Calculations on C₂HfN₄Zr₅ (space group Pm) with PET-OMat-S (machine-learned potential) yield a unit-cell volume of 148.5 Å³ and a number of atoms in the cell of 12.
With CHGNet 0.3.0 (machine-learned potential), we obtain for Au₄In₃Sn intermetallic (space group Pmm2) (remark: doubtful: it relaxed to a cell whose proportions differ from the given one's by over 8%) a unit cell volume (8 atoms) of 178.5 Å³ and a volume per atom of 22.31 Å³.
With r2SCAN, we obtain for lithium tantalum molybdenum hydride (LiTa₂MoH₆) (space group C2/m) a unit cell volume of 164.6 Å³ and a number of atoms in the cell of 20.
Calculations on CaMgGa₃ intermetallic (space group I4̄m2) with r2SCAN yield a volume of the conventional unit cell (10 atoms) of 206.1 Å³ and a volume per atom of 20.61 Å³.